Calculated properties

r2SCAN shifted to the HSE06 gap predicts that monoclinic potassium tetrachromate [Pc] has an energy at which direct absorption first reaches 1 per micrometre of 3.59 eV, a calculated E_onset − Eg of 0.25 eV, an energy at which direct absorption first reaches 10 per micrometre of 4.01 eV, an absorption coefficient at 589 nm from direct transitions of 0.00 per μm and a limiting efficiency of a 0.5-micrometre-thick solar cell based on the direct absorption spectrum of 1.0 %.

r2SCAN+rVV10 shifted to the HSE06 gap gives monoclinic K5AgCl6 [C2/m] an energy at which direct absorption first reaches 1 per micrometre of 6.15 eV, a calculated E_onset − Eg of 1.20 eV, an energy at which direct absorption first reaches 10 per micrometre of 6.73 eV, an absorption coefficient at 589 nm from direct transitions of 0.00 per μm and a limiting efficiency of a 0.5-micrometre-thick solar cell based on the direct absorption spectrum of 0.0 %.

r2SCAN shifted to the HSE06 gap gives Na3HF2 [Immm] an energy at which direct absorption first reaches 1 per micrometre of 6.86 eV, a calculated E_onset − Eg of 1.00 eV, an energy at which direct absorption first reaches 10 per micrometre of 6.99 eV, an absorption coefficient at 589 nm from direct transitions of 0.00 per μm and a limiting efficiency of a 0.5-micrometre-thick solar cell based on the direct absorption spectrum of 0.0 %.

r2SCAN+U shifted to the HSE06 gap gives monoclinic Ca3CoNb2O9 [P21/c] an energy at which direct absorption first reaches 1 per micrometre of 3.90 eV, a calculated E_onset − Eg of 0.22 eV, an energy at which direct absorption first reaches 10 per micrometre of 4.30 eV, an absorption coefficient at 589 nm from direct transitions of 0.00 per μm and a limiting efficiency of a 0.5-micrometre-thick solar cell based on the direct absorption spectrum of 0.1 %.

r2SCAN shifted to the HSE06 gap gives RbAu(SeO4)2 [C2/m] an energy at which direct absorption first reaches 1 per micrometre of 3.74 eV, a calculated E_onset − Eg of 0.55 eV, an energy at which direct absorption first reaches 10 per micrometre of 3.79 eV, an absorption coefficient at 589 nm from direct transitions of 0.00 per μm and a limiting efficiency of a 0.5-micrometre-thick solar cell based on the direct absorption spectrum of 0.6 %.

r2SCAN+rVV10 shifted to the HSE06 gap gives orthorhombic RbK2NaBr4 [Cmcm] an energy at which direct absorption first reaches 1 per micrometre of 5.30 eV, a calculated E_onset − Eg of 0.07 eV, an energy at which direct absorption first reaches 10 per micrometre of 6.29 eV, an absorption coefficient at 589 nm from direct transitions of 0.00 per μm and a limiting efficiency of a 0.5-micrometre-thick solar cell based on the direct absorption spectrum of 0.0 %.

r2SCAN shifted to the HSE06 gap predicts that orthorhombic Ca2MgMoN4 [Pmn21] has an energy at which direct absorption first reaches 1 per micrometre of 3.76 eV, a calculated E_onset − Eg of 0.17 eV, an energy at which direct absorption first reaches 10 per micrometre of 4.18 eV, an absorption coefficient at 589 nm from direct transitions of 0.00 per μm and a limiting efficiency of a 0.5-micrometre-thick solar cell based on the direct absorption spectrum of 0.4 %.

r2SCAN+U shifted to the HSE06 gap gives monoclinic Zn2CrSbO6 [P21/m] an energy at which direct absorption first reaches 1 per micrometre of 4.00 eV, a calculated E_onset − Eg of 0.82 eV, an energy at which direct absorption first reaches 10 per micrometre of 4.60 eV, an absorption coefficient at 589 nm from direct transitions of 0.00 per μm and a limiting efficiency of a 0.5-micrometre-thick solar cell based on the direct absorption spectrum of 0.1 %.

r2SCAN+U shifted to the HSE06 gap predicts that CaMg30CrO32 [P4/mmm] has an energy at which direct absorption first reaches 1 per micrometre of 5.42 eV, a calculated E_onset − Eg of 2.64 eV, an energy at which direct absorption first reaches 10 per micrometre of 7.05 eV, an absorption coefficient at 589 nm from direct transitions of 0.00 per μm and a limiting efficiency of a 0.5-micrometre-thick solar cell based on the direct absorption spectrum of 0.2 %.

r2SCAN+rVV10 shifted to the HSE06 gap gives orthorhombic Ca2GeS4 [Fddd] an energy at which direct absorption first reaches 1 per micrometre of 3.53 eV, a calculated E_onset − Eg of 0.37 eV, an energy at which direct absorption first reaches 10 per micrometre of 4.29 eV, an absorption coefficient at 589 nm from direct transitions of 0.00 per μm and a limiting efficiency of a 0.5-micrometre-thick solar cell based on the direct absorption spectrum of 1.0 %.

r2SCAN+rVV10 shifted to the HSE06 gap predicts that monoclinic C16H20O3S [Cc] has an energy at which direct absorption first reaches 1 per micrometre of 3.72 eV, a calculated E_onset − Eg of 0.00 eV, an energy at which direct absorption first reaches 10 per micrometre of 3.73 eV, an absorption coefficient at 589 nm from direct transitions of 0.00 per μm and a limiting efficiency of a 0.5-micrometre-thick solar cell based on the direct absorption spectrum of 0.5 %.

r2SCAN+rVV10 shifted to the HSE06 gap gives C10H16CaCuO10 [P-1] an energy at which direct absorption first reaches 1 per micrometre of 4.45 eV, a calculated E_onset − Eg of 0.27 eV, an energy at which direct absorption first reaches 10 per micrometre of 4.98 eV, an absorption coefficient at 589 nm from direct transitions of 0.00 per μm and a limiting efficiency of a 0.5-micrometre-thick solar cell based on the direct absorption spectrum of 0.0 %.

r2SCAN+rVV10 shifted to the HSE06 gap predicts that monoclinic C15H10O6Zn [P2/c] has an energy at which direct absorption first reaches 1 per micrometre of 3.65 eV, a calculated E_onset − Eg of 0.13 eV, an energy at which direct absorption first reaches 10 per micrometre of 4.07 eV, an absorption coefficient at 589 nm from direct transitions of 0.00 per μm and a limiting efficiency of a 0.5-micrometre-thick solar cell based on the direct absorption spectrum of 0.7 %.

r2SCAN shifted to the HSE06 gap predicts that monoclinic copper oxychloride [C2/m] has an energy at which direct absorption first reaches 1 per micrometre of 3.59 eV, a calculated E_onset − Eg of 0.40 eV, an energy at which direct absorption first reaches 10 per micrometre of 4.29 eV, an absorption coefficient at 589 nm from direct transitions of 0.00 per μm and a limiting efficiency of a 0.5-micrometre-thick solar cell based on the direct absorption spectrum of 0.8 %.

r2SCAN shifted to the HSE06 gap predicts that monoclinic FrPN2 [C2/c] has an energy at which direct absorption first reaches 1 per micrometre of 5.19 eV, a calculated E_onset − Eg of 1.11 eV, an energy at which direct absorption first reaches 10 per micrometre of 6.32 eV, an absorption coefficient at 589 nm from direct transitions of 0.00 per μm and a limiting efficiency of a 0.5-micrometre-thick solar cell based on the direct absorption spectrum of 0.0 %.

r2SCAN+rVV10 shifted to the HSE06 gap predicts that monoclinic Ba2ZnCl6 [P21/c] has an energy at which direct absorption first reaches 1 per micrometre of 6.29 eV, a calculated E_onset − Eg of 0.22 eV, an energy at which direct absorption first reaches 10 per micrometre of 6.66 eV, an absorption coefficient at 589 nm from direct transitions of 0.00 per μm and a limiting efficiency of a 0.5-micrometre-thick solar cell based on the direct absorption spectrum of 0.0 %.